Crystal  Space group  Theory  DOS at EF [per eV per atom]
Heusler InPd₂Er  -  r2SCAN meta-GGA  0.46
Mn₃CrSc₂  C2  r2SCAN meta-GGA  0.82
Cr₆MgP₄  P-6m2  r2SCAN meta-GGA  0.49
CuHf₄Ge₄  C2/m  r2SCAN meta-GGA  0.36
Ga₂Ni₃Sc  P6/mmm  r2SCAN meta-GGA  0.48
InPt₄Ba₂Ge₃  P-4m2  r2SCAN meta-GGA  0.58
Fe₇Ge₃  C2/m  r2SCAN meta-GGA  0.51
ordered ScTe₀.₅S₀.₅  P6₃/mmc  r2SCAN meta-GGA  0.31
Ru₂TiY  P4/mmm  r2SCAN meta-GGA  0.40
CuZr4S8  F-43m  r2SCAN meta-GGA  0.28
CuNi₂Y₂  C2/c  r2SCAN meta-GGA  0.69
Pt₄Ir  I4/m  r2SCAN meta-GGA  1.47
CrB-type YGe  Cmcm  r2SCAN meta-GGA  0.44
InLa₂Ca  P4/mmm  r2SCAN meta-GGA  0.87
CuRuZrSc  P4mm  r2SCAN meta-GGA  0.68
Ga₂Pt₃NiSc₂  P3m1  r2SCAN meta-GGA  0.62
La6Ir2In  C2/m  r2SCAN meta-GGA  0.72
LiZr5P6  C2/m  r2SCAN meta-GGA  0.33
Zn₅RuTi₆  Cmmm  r2SCAN meta-GGA  0.21
MgNbPd2  P4/mmm  r2SCAN meta-GGA  0.45
WV₂P₃  Pmc2₁  r2SCAN meta-GGA  0.43
Ir₃Sr₂As₄  Fmmm  r2SCAN meta-GGA  0.58
Nb4ZnGa  P4/mcc  r2SCAN meta-GGA  0.66
GaPdY  P-62m  r2SCAN meta-GGA  0.71